Calculated properties

Calculations on neutral interstitial Ge in ordered Ge0.75Si0.25 [R-3, #148] (64-atom cell) with r2SCAN (remark: doubtful: the cell, or its vacuum, may be too small for this result) yield a max. displacement of host atoms of 0.562 angstrom.